Simulation summary

Crystal, Space group, Functional, Calculated min. direct gap [eV], measured
Pd3Rb2Se4, "Fmmm, No. 69", HSE, 1.82, -
HgSe4SiSr, "Ama2, No. 40", HSE, 2.49, -
spinel Co2O4Ti, "Fd-3m, No. 227", r2SCAN+U, 2.54, -
FeNa4O3, "Cmc2_1, No. 36", r²SCAN, 1.39, -
Br9Rb3Sb2, "P-3m1, No. 164", HSE, 2.42, optical gap 2.48 eV
BaCoGd2O5, "Immm, No. 71", r2SCAN+U, 2.35, -
FeAl3O6, R3, r2SCAN+U, 2.91, -
La2O2Se, "P-3m1, No. 164", HSE, 3.62, -